With SevenNet-0 (machine-learned potential), we obtain for Ba2BiTaO6 [P4/mmm, tetragonal] a conventional cell volume (Z = 1) of 163.0 Å³.
Calculations on In3GaSe4 [R3m] with HSE06+D3 yield a conventional cell volume (hexagonal axes, 24 atoms) of 689.6 Å³ and a volume per atom of 28.73 Å³.